Calculated properties

## Au1 Cu1 La2 (Amm2)
DFT (r2SCAN) results
La 5d partial density of states at the Fermi level per eV per La atom: 0.87
La 4f partial density of states at the Fermi level per eV per La atom: 0.092
Cu 3d partial density of states at the Fermi level per eV per Cu atom: 0.060
Au 5d partial density of states at the Fermi level per eV per Au atom: 0.045

## 9R-ZnS
DFT (PBEsol) results
directional harmonic mean hole mass ⟨1/m_h*⟩⁻¹: 0.430 m_e
G_H: 34.32 GPa
polycrystalline Young's modulus (Hill): 89.89 GPa
single-crystal elastic constant C11: 127.9 GPa
single-crystal elastic constant C12: 59.56 GPa
experiment: ZnS (phase not stated): hole mass = 0.58 m_e, Young's modulus = 74.5 GPa (CVD); ZnS (β, F-43m): shear modulus = 31.2 GPa

## Nb1 O6 Sn1 Ti1 (P3̄1c)
r²SCAN+U results
Ti 3d partial density of states at the Fermi level per eV per Ti atom: 0.56
Sn 5s partial density of states at the Fermi level per eV per Sn atom: 0.33
Sn 5p partial density of states at the Fermi level per eV per Sn atom: 0.044
Nb 4d partial density of states at the Fermi level per eV per Nb atom: 0.48
O 2p partial density of states at the Fermi level per eV per O atom: 0.052

## As1 Se6 Sn4 (Cc)
r²SCAN+rVV10 results
electronic density of states at the Fermi level N(E_F): 0.40 per eV per atom